First-principles data

Compound & Space group & Case & Theory & Remark & Result \\
\hline
ZnHgS$_{2}$ & P3m1 & - & PBEsol+U+D4 & - & lowest optical phonon at the zone centre (negative if imaginary) 19.41 cm⁻¹ \\
Si$_{7}$C & I-42m & at 5 GPa & DFT-PBEsol & - & lowest optical phonon at the zone centre (negative if imaginary) 143.2 cm⁻¹; mean lattice thermal conductivity at 300 K 72.61 W/(m K); lattice thermal conductivity across the c axis at 300 K 76.97 W/(m K); lattice thermal conductivity along the c axis at 300 K 63.90 W/(m K); mean lattice thermal conductivity at 300 K with a single isotope of each element 75.70 W/(m K) \\
HfSnS$_{4}$ & I-4 & - & PET-MAD-S 1.6+D3(BJ) (machine-learned potential) & - & lowest optical phonon at the zone centre (negative if imaginary) 80.01 cm⁻¹ \\
Ta3TiV2N6 & P-6 & - & DFT-PBEsol & - & lowest optical phonon at the zone centre (negative if imaginary) 156.7 cm⁻¹; resistivity from phonons at 300 K (in the basal plane) 22.07 μΩ cm; resistivity from phonons at 300 K (along c) 21.39 μΩ cm; electron-phonon coupling constant λ 0.237; electrons' mean free path at 300 K 12.86 nm \\
In$_{4}$BiSb$_{3}$ & P-43m & uniaxial [001] strain of +2.4%, laterally clamped & DFT-PBEsol & - & lowest optical phonon at the zone centre (negative if imaginary) 31.85 cm⁻¹ \\
LaPtGe$_{2}$Sn & I4mm & - & DFT-PBEsol & - & lowest optical phonon at the zone centre (negative if imaginary) 57.89 cm⁻¹ \\
ZrPd$_{3}$Au$_{2}$ & Cmmm & biaxially strained by +1% in the (001) plane & DFT-HSE06 & - & lowest optical phonon at the zone centre (negative if imaginary) 77.64 cm⁻¹ \\
YTi$_{2}$ & R-3m & - & MACE-MPA-0 (machine-learned potential) & - & lowest optical phonon at the zone centre (negative if imaginary) 75.46 cm⁻¹ \\
SrAgSCl & P4/nmm & - & r2SCAN+D3(BJ)-ATM & - & lowest optical phonon at the zone centre (negative if imaginary) 45.05 cm⁻¹; mean electronic relative permittivity 5.106; long-wavelength refractive index (mean over directions) 2.260 \\
CdHg$_{5}$S$_{2}$Se$_{4}$ & P1 & biaxially strained by -0.5% in the (001) plane & PET-MAD-S 1.6 (machine-learned potential) & - & lowest optical phonon at the zone centre (negative if imaginary) 18.81 cm⁻¹ \\
PbPtS$_{2}$Se$_{2}$ & Imm2 & - & PET-OMat-S (machine-learned potential) & - & lowest optical phonon at the zone centre (negative if imaginary) 36.07 cm⁻¹ \\
delafossite PdCoO2 & R-3m & - & PET-MAD-S 1.6 (machine-learned potential) & - & lowest optical phonon at the zone centre (negative if imaginary) 151.9 cm⁻¹ \\
A15 V$_{3}$Ir & - & shear strain of +2.25% between the [001] and [110] directions & DFT-HSE06 & - & lowest optical phonon at the zone centre (negative if imaginary) 147.1 cm⁻¹ \\
FePdCu$_{2}$ & P4mm & uniaxial strain ε = +1% along [100] & DFT-PBEsol & - & lowest optical phonon at the zone centre (negative if imaginary) 123.8 cm⁻¹ \\
Ba$_{2}$CaB$_{2}$Se$_{4}$S$_{2}$ & P-1 & - & DFT-r2SCAN & - & lowest optical phonon at the zone centre (negative if imaginary) 43.38 cm⁻¹; mean electronic relative permittivity 4.914; long-wavelength refractive index (mean over directions) 2.217 \\
Sr2LaRuO6 & P-1 & - & SevenNet-l3i5+D3(BJ) (machine-learned potential) & not the ground state & lowest optical phonon at the zone centre (negative if imaginary) 75.69 cm⁻¹ \\